First-principles data

* KNaTaNbO<sub>6</sub> (No. 47): PBE cell volume 128.2 Å³, number of formula units Z 1, volume per atom 12.82 Å³
* Fe<sub>5</sub>Ni<sub>7</sub> (No. 65): r2SCAN cell volume (24 atoms) 266.2 Å³
* Ag<sub>4</sub>Al<sub>3</sub> (No. 107): BEEF-vdW cell volume 245.1 Å³, number of atoms in the cell 14
* Ti<sub>2</sub>V<sub>3</sub>Cu (No. 166): PBEsol cell volume (hexagonal axes) 252.1 Å³, number of atoms in the cell 18
* C<sub>4</sub>H<sub>6</sub>Te<sub>4</sub> (No. 14): r2SCAN+D3(BJ) cell volume 423.7 Å³, number of atoms in the cell 28
* Pt<sub>4</sub>Al<sub>3</sub>GaGe<sub>4</sub> (No. 215): AM05 cell volume 207.8 Å³, number of formula units Z 1
* Rb<sub>2</sub>In<sub>2</sub>Te<sub>3</sub>Se (No. 42): r2SCAN+rVV10 cell volume 1112 Å³, number of atoms in the cell 32
* Ti<sub>5</sub>TaC<sub>2</sub>N<sub>4</sub> (No. 65): r2SCAN cell volume (24 atoms) 237.6 Å³
* KSrIn<sub>3</sub>P<sub>4</sub> (No. 215): r2SCAN+D3(BJ) cell volume 266.7 Å³, number of atoms in the cell 9, volume per atom 29.63 Å³
* YScPd (P-62m): PBE cell volume 208.9 Å³, number of atoms in the cell 9, volume per atom 23.21 Å³
* InGaSe<sub>3</sub> (No. 194): r2SCAN cell volume (10 atoms) 248.9 Å³
* Tl2Ga2AlSb5 (R3m): HSEsol cell volume (hexagonal axes, 30 atoms) 933.1 Å³